Computed values

When Cu$_5$RuZr$_6$ [No. 65] is calculated with r2SCAN, the field gradient Vzz (Ru) is -0.55 ×10²¹ V/m², the field gradient's asymmetry (Ru) is 0.23, the quadrupole coupling size (Ru) is 6.07 MHz and the highest NQR line (Ru) is 1.80 MHz.
When Sc3Pt3CuGe2 [P-62m] is calculated with r2SCAN, the field gradient Vzz (Sc) is -0.95 ×10²¹ V/m², the field gradient's asymmetry (Sc) is 0.78, the quadrupole coupling size (Sc) is 5.04 MHz, the highest NQR line (Sc) is 1.01 MHz, the field gradient Vzz (Cu) is -4.95 ×10²¹ V/m² and the field gradient's asymmetry (Cu) is 0.00.
When Rh$_6$SrSb$_3$As [No. 187] is calculated with r2SCAN, the field gradient Vzz (Sr) is -1.73 ×10²¹ V/m², the field gradient's asymmetry (Sr) is 0.00, the quadrupole coupling size (Sr) is 12.7 MHz, the highest NQR line (Sr) is 2.12 MHz, the field gradient Vzz (Sb) is 11.1 ×10²¹ V/m² and the field gradient's asymmetry (Sb) is 0.83.
We ran r2SCAN on ScRuRhAl [Pmmm] and found that its field gradient Vzz (Sc) is -1.39 ×10²¹ V/m², its field gradient's asymmetry (Sc) is 0.71, its quadrupole coupling size (Sc) is 7.41 MHz, its highest NQR line (Sc) is 1.50 MHz, its field gradient Vzz (Ru) is 6.02 ×10²¹ V/m² and its field gradient's asymmetry (Ru) is 0.06.
We ran r2SCAN on Y$_6$CO$_2$N$_3$ [No. 12] and found that its field gradient Vzz (C) is -0.33 ×10²¹ V/m², its field gradient's asymmetry (C) is 0.23, its field gradient Vzz (O) is 0.14 ×10²¹ V/m², its field gradient's asymmetry (O) is 0.25, its quadrupole coupling size (O) is 0.084 MHz and its highest NQR line (O) is 0.025 MHz.
When Zr$_2$MoO$_4$(PO$_4$)$_2$ (zirconium molybdate phosphate) [No. 60] is calculated with r2SCAN, the field gradient Vzz (Zr) is -5.31 ×10²¹ V/m², the field gradient's asymmetry (Zr) is 0.20, the quadrupole coupling size (Zr) is 22.6 MHz, the highest NQR line (Zr) is 6.73 MHz, the field gradient Vzz (Mo) is 1.41 ×10²¹ V/m² and the field gradient's asymmetry (Mo) is 0.43.
We ran r2SCAN on LaY12In3 [P4/mmm] and found that its field gradient Vzz (La) is 5.30 ×10²¹ V/m², its field gradient's asymmetry (La) is 0.00, its quadrupole coupling size (La) is 26.4 MHz and its highest NQR line (La) is 5.65 MHz.
We ran r2SCAN+rVV10 on Fr$_2$LiCmBr$_6$ [No. 225] and found that its field gradient Vzz (Fr) is 0.00 ×10²¹ V/m², its field gradient Vzz (Li) is 0.00 ×10²¹ V/m², its field gradient Vzz (Cm) is 0.00 ×10²¹ V/m², its field gradient Vzz (Br) is 9.18 ×10²¹ V/m², its field gradient's asymmetry (Br) is 0.00 and its quadrupole coupling size (Br) is 68.5 MHz.